Compound & Space group & Method & Result \\
\hline
NbHf₂C₃ & P3̄m1, No. 164 & DFT (PBE) & volume of the conventional unit cell (6 atoms) 72.75 Å³ \\
ZnPt₂ScLa & I4̄m2, No. 119 & r2SCAN meta-GGA & conventional cell volume 208.4 Å³; number of atoms in the cell 10 \\